Computed values

At the SevenNet-0 (machine-learned potential) level, CsCl-type ScCu shows a unit cell volume of 34.49 Å³ and a number of atoms in the cell of 2.